Computed values

MACE-MPA-0+D3(BJ) (machine-learned potential) gives MgCdZnO3 (P3m1) a cell volume (6 atoms) of 80.59 Å³.
r²SCAN gives triclinic LiCu₇Ga₈O₁₆ (P1, #1) a cell volume of 374.4 Å³ and a number of atoms in the cell of 32.
LDA gives tetragonal HfTaGe (P4/nmm, #129) a cell volume of 104.8 Å³ and a number of formula units Z of 2.
vdW-DF2 predicts that rhombohedral Pb₆SiC₃ (R3m, #160) has a cell volume (hexagonal axes) of 790.4 Å³ and a number of formula units Z of 3.
LDA gives monoclinic Bi₃SbSe₃Te₃ (Cm, #8) a cell volume (20 atoms) of 595.6 Å³.
WC predicts that monoclinic InTe₂ (C2/m, #12) has a cell volume (Z = 4) of 367.2 Å³.
GGA-PBE gives SrCaNb2O6 (P4/mmm) a cell volume of 132.1 Å³, a number of formula units Z of 1 and a volume per atom of 13.21 Å³.
r²SCAN gives monoclinic YTi₂Te₄ (C2/m, #12) a cell volume (Z = 2) of 401.4 Å³.
GGA-PBEsol predicts that hexagonal BaLu₂Ti (P6̄m2, #187) has a cell volume of 113.4 Å³, a number of formula units Z of 1 and a volume per atom of 28.34 Å³.
r²SCAN predicts that hexagonal CaAl₃ (P6₃/mmc, #194) has a cell volume (Z = 2) of 168.3 Å³ and a volume per atom of 21.04 Å³.
r²SCAN predicts that B1 hafnium nitride has a cell volume of 92.66 Å³ and a number of formula units Z of 4.
PET-MAD-S 1.6 (machine-learned potential) predicts that tetragonal LaPdGeN (P4/nmm, #129) has a cell volume (8 atoms) of 139.5 Å³.